[r²SCAN] BiZn2Pd5Ca2 (P4/mbm, tetragonal): zz component of the Ca electric-field-gradient tensor in its principal axis system = -1.48 ×10²¹ V/m², EFG asymmetry (Ca) = 0.07, magnitude of C_Q(Ca) = 1.46 MHz, highest NQR transition frequency for Ca = 0.312 MHz, zz component of the Zn electric-field-gradient tensor in its principal axis system = -6.99 ×10²¹ V/m², EFG asymmetry (Zn) = 0.18
[r²SCAN] In2ZnPt2NiZr3 (Amm2, orthorhombic): zz component of the Ni electric-field-gradient tensor in its principal axis system = 2.33 ×10²¹ V/m², EFG asymmetry (Ni) = 0.87, magnitude of C_Q(Ni) = 9.12 MHz, highest NQR transition frequency for Ni = 5.10 MHz, zz component of the Zn electric-field-gradient tensor in its principal axis system = 0.60 ×10²¹ V/m², EFG asymmetry (Zn) = 0.89
[r²SCAN] CuPtMg4 (I422, tetragonal): zz component of the Mg electric-field-gradient tensor in its principal axis system = -2.34 ×10²¹ V/m², EFG asymmetry (Mg) = 0.46, magnitude of C_Q(Mg) = 11.2 MHz, highest NQR transition frequency for Mg = 3.25 MHz, zz component of the Cu electric-field-gradient tensor in its principal axis system = -7.68 ×10²¹ V/m², EFG asymmetry (Cu) = 0.00
[r2SCAN+U+rVV10] aubertite (CuAl(SO4)2Cl·14H2O): zz component of the Cu electric-field-gradient tensor in its principal axis system = -21.5 ×10²¹ V/m², EFG asymmetry (Cu) = 0.03, magnitude of C_Q(Cu) = 115 MHz, highest NQR transition frequency for Cu = 57.3 MHz, zz component of the Al electric-field-gradient tensor in its principal axis system = -0.45 ×10²¹ V/m², EFG asymmetry (Al) = 0.64
[r²SCAN] Sn4InMg (P2_1/c, monoclinic): zz component of the Mg electric-field-gradient tensor in its principal axis system = -0.84 ×10²¹ V/m², EFG asymmetry (Mg) = 0.15, magnitude of C_Q(Mg) = 4.06 MHz, highest NQR transition frequency for Mg = 1.21 MHz, zz component of the In electric-field-gradient tensor in its principal axis system = -6.53 ×10²¹ V/m², EFG asymmetry (In) = 0.24
[r²SCAN] perovskite TiLaO2N (Imma, orthorhombic): zz component of the N electric-field-gradient tensor in its principal axis system = -1.75 ×10²¹ V/m², EFG asymmetry (N) = 0.85, magnitude of C_Q(N) = 0.863 MHz, highest NQR transition frequency for N = 0.832 MHz
[r2SCAN+rVV10] ordered AgGa0.5Al0.5Te2 (I-4, tetragonal): zz component of the Ga electric-field-gradient tensor in its principal axis system = -0.16 ×10²¹ V/m², EFG asymmetry (Ga) = 0.00, magnitude of C_Q(Ga) = 0.663 MHz, highest NQR transition frequency for Ga = 0.331 MHz, zz component of the Al electric-field-gradient tensor in its principal axis system = 0.00 ×10²¹ V/m², zz component of the Te electric-field-gradient tensor in its principal axis system = -23.9 ×10²¹ V/m²
[r²SCAN] ordered Ta0.5Nb1.5GaC (P3m1, trigonal): zz component of the Ta electric-field-gradient tensor in its principal axis system = 8.18 ×10²¹ V/m², EFG asymmetry (Ta) = 0.00, magnitude of C_Q(Ta) = 627 MHz, highest NQR transition frequency for Ta = 134 MHz
[r2SCAN+rVV10] CoTeS (P3m1, trigonal): zz component of the Co electric-field-gradient tensor in its principal axis system = 2.07 ×10²¹ V/m², EFG asymmetry (Co) = 0.00, magnitude of C_Q(Co) = 21.0 MHz, highest NQR transition frequency for Co = 4.50 MHz, zz component of the Te electric-field-gradient tensor in its principal axis system = -13.3 ×10²¹ V/m², EFG asymmetry (Te) = 0.00
[r²SCAN] Zn6ZrY2 (P6/mmm, hexagonal): zz component of the Zn electric-field-gradient tensor in its principal axis system = 6.91 ×10²¹ V/m², EFG asymmetry (Zn) = 0.09, magnitude of C_Q(Zn) = 20.4 MHz, highest NQR transition frequency for Zn = 6.11 MHz
[r²SCAN] KBrO3 (R3m, rhombohedral): zz component of the K electric-field-gradient tensor in its principal axis system = 0.61 ×10²¹ V/m², EFG asymmetry (K) = 0.00, magnitude of C_Q(K) = 0.885 MHz, highest NQR transition frequency for K = 0.442 MHz, zz component of the Br electric-field-gradient tensor in its principal axis system = -46.6 ×10²¹ V/m², EFG asymmetry (Br) = 0.00
[r²SCAN] Sc8PSe3S4 (R-3m, rhombohedral): zz component of the P electric-field-gradient tensor in its principal axis system = 0.05 ×10²¹ V/m², EFG asymmetry (P) = 0.00, zz component of the Se electric-field-gradient tensor in its principal axis system = 1.68 ×10²¹ V/m², EFG asymmetry (Se) = 0.69
[r²SCAN] Sc3Y (P-6m2, hexagonal): zz component of the Y electric-field-gradient tensor in its principal axis system = -2.81 ×10²¹ V/m², EFG asymmetry (Y) = 0.00
[r²SCAN] Zr6RuO (P-1): zz component of the Ru electric-field-gradient tensor in its principal axis system = 11.1 ×10²¹ V/m², EFG asymmetry (Ru) = 0.20, magnitude of C_Q(Ru) = 124 MHz, highest NQR transition frequency for Ru = 36.9 MHz, zz component of the O electric-field-gradient tensor in its principal axis system = 1.67 ×10²¹ V/m², EFG asymmetry (O) = 0.84
[r²SCAN] PtSc2Si2 (Immm, orthorhombic): zz component of the Sc electric-field-gradient tensor in its principal axis system = -0.42 ×10²¹ V/m², EFG asymmetry (Sc) = 0.95, magnitude of C_Q(Sc) = 2.21 MHz, highest NQR transition frequency for Sc = 0.429 MHz, zz component of the Si electric-field-gradient tensor in its principal axis system = 2.45 ×10²¹ V/m²
[r²SCAN] RbClO2 (Cmcm, orthorhombic): zz component of the Rb electric-field-gradient tensor in its principal axis system = 2.04 ×10²¹ V/m², EFG asymmetry (Rb) = 0.87, magnitude of C_Q(Rb) = 6.60 MHz, highest NQR transition frequency for Rb = 3.69 MHz, zz component of the Cl electric-field-gradient tensor in its principal axis system = -49.5 ×10²¹ V/m², EFG asymmetry (Cl) = 0.49